Rb3Na2AuSb2 in R-3m by r²SCAN+rVV10 → m_e* (DOS) 0.22 m_e, N_c at 300 K 2.7e+18 cm⁻³, E_CB2 − E_CB1 0.67 eV, hole effective mass m_h* 0.81 m_e, valence-band density-of-states effective mass 1.3 m_e, N_v at 300 K 3.6e+19 cm⁻³
CsCd(SCN)3 in P21/c by r²SCAN → m_e* (DOS) 1.9 m_e, N_c at 300 K 6.6e+19 cm⁻³, E_CB2 − E_CB1 0.00 eV, hole effective mass m_h* 9.3 m_e, valence-band density-of-states effective mass 13 m_e, N_v at 300 K 1.1e+21 cm⁻³
NOBr in P21/c by r²SCAN+rVV10 → m_e* (DOS) 4.0 m_e, N_c at 300 K 2e+20 cm⁻³, E_CB2 − E_CB1 0.00 eV, hole effective mass m_h* 2.2 m_e, valence-band density-of-states effective mass 6.0 m_e, N_v at 300 K 3.6e+20 cm⁻³
β-BaVSi2O7 by r²SCAN+U → m_e* (DOS) 27 m_e, N_c at 300 K 3.4e+21 cm⁻³, energy of the next same-spin conduction band above the lowest conduction band 0.00 eV, hole effective mass m_h* 13 m_e, valence-band density-of-states effective mass 9.9 m_e, N_v at 300 K 7.8e+20 cm⁻³
K3Hg2Cl2F5 in I4/mmm by r²SCAN → m_e* (DOS) 0.52 m_e, N_c at 300 K 9.3e+18 cm⁻³, E_CB2 − E_CB1 1.34 eV, hole effective mass m_h* 2.6 m_e, valence-band density-of-states effective mass 6.2 m_e, N_v at 300 K 3.9e+20 cm⁻³
BaSr4Ti5O15 in P4/mmm by r²SCAN → m_e* (DOS) 2.2 m_e, N_c at 300 K 7.9e+19 cm⁻³, E_CB2 − E_CB1 0.00 eV, hole effective mass m_h* 2.1 m_e, valence-band density-of-states effective mass 5.1 m_e, N_v at 300 K 2.9e+20 cm⁻³
NaSrRuO4 in I4mm by r²SCAN → m_e* (DOS) 1.1 m_e, N_c at 300 K 3e+19 cm⁻³, energy of the next same-spin conduction band above the lowest conduction band 0.61 eV, hole effective mass m_h* 2.6 m_e, valence-band density-of-states effective mass 4.3 m_e, N_v at 300 K 2.2e+20 cm⁻³
Ca2Fe(BO3)2 in C2/m by r²SCAN+U → m_e* (DOS) 10 m_e, N_c at 300 K 8.3e+20 cm⁻³, energy of the next same-spin conduction band above the lowest conduction band 0.07 eV, hole effective mass m_h* 24 m_e, valence-band density-of-states effective mass 19 m_e, N_v at 300 K 2.1e+21 cm⁻³
KLa2CuS4 in Cmcm by r²SCAN+rVV10 → m_e* (DOS) 1.0 m_e, N_c at 300 K 2.5e+19 cm⁻³, E_CB2 − E_CB1 0.00 eV, hole effective mass m_h* 2.2 m_e, valence-band density-of-states effective mass 3.3 m_e, N_v at 300 K 1.5e+20 cm⁻³
LiBaUN3 in P21/m by r²SCAN → m_e* (DOS) 7.6 m_e, N_c at 300 K 5.2e+20 cm⁻³, E_CB2 − E_CB1 0.07 eV, hole effective mass m_h* 1.9 m_e, valence-band density-of-states effective mass 2.9 m_e, N_v at 300 K 1.2e+20 cm⁻³
C28H26N4O8 in P-1 by r²SCAN+rVV10 → m_e* (DOS) 11 m_e, N_c at 300 K 9.4e+20 cm⁻³, E_CB2 − E_CB1 0.01 eV, hole effective mass m_h* 21 m_e, valence-band density-of-states effective mass 9.0 m_e, N_v at 300 K 6.8e+20 cm⁻³
NdSmBr5 in P2_1/m by r²SCAN+rVV10 → m_e* (DOS) 1.8 m_e, N_c at 300 K 6.3e+19 cm⁻³, energy of the next same-spin conduction band above the lowest conduction band 0.01 eV, hole effective mass m_h* 7.8 m_e, valence-band density-of-states effective mass 8.5 m_e, N_v at 300 K 6.2e+20 cm⁻³